| formula | space group | system | method | remark | result |
|---|---|---|---|---|---|
| orthorhombic Rb2CrO4 | Pnma | - | DFT (r2SCAN) | - | rms displacement of Rb along the a axis at 298 K 0.134 Å; root-mean-square displacement of rubidium atoms along b at 298 K 0.149 Å; rms thermal displacement of Rb atoms parallel to c at 298 K 0.146 Å; rms displacement of Cr along the a axis at 298 K 0.109 Å; root-mean-square displacement of chromium atoms along b at 298 K 0.117 Å; rms thermal displacement of Cr atoms parallel to c at 298 K 0.112 Å |
| Y3NiZn3Ge2 | P-62m | - | DFT (r2SCAN) | - | bulk modulus 89 GPa |
| orthorhombic Na2MgF4 | Pbam | - | r2SCAN shifted to the HSE06 gap | - | refractive index na at 589 nm 1.34; index of refraction for b-polarized light (589 nm) 1.34; refractive index for 589 nm light polarised parallel to the c-axis 1.35 |
| trigonal Sr2CaH6 | P-3m1 | - | HSE06+D3 | - | calculated smallest direct gap 3.77 eV; calculated fundamental gap including spin–orbit effects 1.42 eV; D_calc 2.75 g/cm^3; formation energy with respect to competing phases 54 meV per atom |
| monoclinic NbRh6Pt2 | C2/m | - | DFT (r2SCAN) | - | C44 173 GPa; C55 124 GPa; C66 171 GPa; C15 28.3 GPa; C25 5.8 GPa; C35 -38.6 GPa |
| tetragonal Ag2MgGaTe4 | I-4 | - | r2SCAN+rVV10 | - | electric field gradient Vzz at Mg -0.21 ×10²¹ V/m²; η of the EFG at Mg 0.00; absolute value of the nuclear quadrupole coupling constant of magnesium 0.995 MHz; highest NQR transition frequency for Mg 0.298 MHz; electric field gradient Vzz at Ga -0.02 ×10²¹ V/m²; electric field gradient Vzz at Te 24.0 ×10²¹ V/m² |
| tetragonal Ag2BeSiSe4 | I-4 | p-type transport | HSE06+SOC | - | Seebeck coefficient (1e+18 cm⁻³ doping, 600 K) 721 μV K⁻¹; Seebeck coefficient (1e+19 cm⁻³ doping, 600 K) 524 μV K⁻¹; Seebeck coefficient (1e+20 cm⁻³ doping, 600 K) 332 μV K⁻¹; Seebeck coefficient (1e+21 cm⁻³ doping, 600 K) 158 μV K⁻¹ |
| trigonal Fe2Co | P-3m1 | biaxially strained by +2.4% in the (0001) plane | hybrid DFT (HSE06) | - | density of states within about 0.2 eV of the Fermi energy 0.334 states/eV per atom; degree of spin polarisation around EF -33.42 %; maximum local spin moment 3.047 μB |
| SiSeS | C2/m | F on Se's site, in the growth that favours it most | r2SCAN+rVV10 with HSE06 band edges | - | formation energy in the +1 charge state with the Fermi level at the valence band maximum 0.47 eV; formation energy in the 0 charge state with the Fermi level at the valence band maximum 2.01 eV; formation energy in the -1 charge state with the Fermi level at the valence band maximum 4.41 eV |
| Sc7V8TcO32 | C2 | - | DFT (r2SCAN) | - | largest atomic magnetic moment 1.72 μB; magnetic polarization J 0.00 T; E(lowest non-FM order) − E(FM) -1 meV per magnetic atom |
| hexagonal NaZnP | P-6m2 | - | DFT (r2SCAN) | - | atomic volume 21 Å^3/atom |
| tetragonal InGa2Al2P5 | I-4m2 | - | GFN1-xTB (tight binding) | - | minimum optical phonon frequency ω_min at the Γ point (imaginary modes negative) 60.00 1/cm |
| La5Mg4Cu | P4/mmm | - | DFT (r2SCAN) | - | bulk modulus 37 GPa |
| tetragonal Ag3BiO3 | I4_1 | Co on the Bi site (CoBi), Wyckoff 8b, (x, y, z) = (0.1, 0.78, 0.63) | r2SCAN with HSE06 band edges | further charges may be stable | spectral width of the emission at T = 300 K (h⁺ capture, initial q = -1) 0.39 eV |
| tetragonal Sr2RhPt3Zn4 | P-4m2 | - | DFT (r2SCAN) | - | imaginary part of the interband dielectric function at 3 eV 11; imaginary part of the interband dielectric function at 5 eV 4.6 |
| orthorhombic Ga3B2As5 | Imm2 | - | DFT (PBEsol) | - | E_f -0.1 eV per atom |
| tetragonal Tl2MnBr4Cl | P4/mmm | - | r2SCAN+U+rVV10 | - | luminous transmittance of a 10 nm thick film 92 %; spectral width of the indefinite-permittivity range 0.14 eV; mean ε2 over 800–2500 nm (interband only, no Drude term) 2.2 |
| trigonal FeGeSbO6 | P-31c | - | r2SCAN+U | - | E_f -1.7 eV per atom |
| trigonal Eu2O2Se | P-3m1 | -1% [11-20] uniaxial strain | DFT (PBEsol) | - | density of states within about 0.2 eV of the Fermi energy 1.931 states/eV per atom; degree of spin polarisation around EF 98.41 %; maximum local spin moment 6.132 μB; E_strained − E_unstrained 0.562 meV per atom; tension-positive uniaxial stress -1.037 GPa |
| orthorhombic TaFeSi2(0 1 0) slab | Immm | - | DFT (r2SCAN) | - | γ_surf 2.3 J m⁻² |
| L12 AgCu3(1 1 1) slab | Pm-3m | d_slab = 6.4 Å | TM | - | work function φ 4.8 eV |
| monoclinic Sr2VNbO6 | C2/m | collinear AFM, moments changing sign from one (010) plane to the next | DFT (r2SCAN) | doubtful | maximum local spin moment 1.495 μB |
| LaPtAlO6 | P312 | - | r2SCAN shifted to the HSE06 gap | - | long-wavelength limit of the optical refractive index n∞ 4.26; high-frequency dielectric constant 18.1; index of refraction n for 589 nm light 1.97; Δn(λ → ∞) 1.616; double refraction for 589 nm light 0.043; photon energy hν at the 1 per micron onset of direct absorption 0.44 eV |
| monoclinic C7H3IN4 | P2_1 | pressurized to 4.5 GPa | r2SCAN+D3(BJ) | - | first-shell H bond distance (max.) 1.078 Å; relative volume change -17.23 % |
| orthorhombic FrNiGaF6 | Imma | - | r2SCAN+U | - | spacing between the uppermost valence band and the next one of like spin 0.09 eV |
| tetragonal MnCoAl(1 0 2) slab | P4mm | - | DFT (r2SCAN) | - | γ_surf 2.2 J m⁻² |
| CsRbNaF3 | P21/m | - | DFT (r2SCAN) | - | average electron effective mass 0.50 m_e |
| Mg14TiVO16 | P4/mmm | - | r2SCAN+U shifted to the HSE06 gap | - | n(E ⊥ c) at 589 nm 1.80; refractive index for 589 nm light polarised parallel to the c-axis 1.83 |
| hexagonal Ba2Au3Sn6 | P-62m | - | DFT (r2SCAN) | - | reflectance at a wavelength of 450 nm 58 %; reflectance at a wavelength of 550 nm 57 %; reflectance at a wavelength of 633 nm 59 %; reflectance at a wavelength of 650 nm 60 % |
| trigonal Re2TcO6(10-11) slab | P-31m | - | DFT (r2SCAN) | - | surface IP 5.1 eV |
| K3NaSe2 | Ibam | - | r2SCAN+rVV10 | - | mh* along c 5.3 m_e; mh* (∥ a) 7.2 m_e |
| CuGaTi2O6 | C2/m | - | DFT (r2SCAN) | without LO-TO splitting | highest Γ-point phonon frequency 712 1/cm |